Computed values

| Formula | Space group | System | Functional | Remark | Result |
|---|---|---|---|---|---|
| AgMg2GaTe4 | I-42m | F on Te's site | HSE06 | further charges may be stable | (1−/1+) transition level above the valence band 1.30 eV; (1−/1+) transition level below the conduction band 0.88 eV |
| fluorite ceric oxide | - | Sc_{Ce} center | r2SCAN | the host may rearrange around Sc_Ce(+1); the host may rearrange around Sc_Ce(+2) | (1+/2+) double donor level above the valence band -0.06 eV |